Calculations on Nb on Zr's site in amorphous Zr2Al2O7 with HSE (remark: this method missed its lab check; a learned potential made the glass; only 3 of 6 sites gave a value) yield a standard deviation over sites of the vertical level above valence band (charge 0 to -1) of 0.16 eV.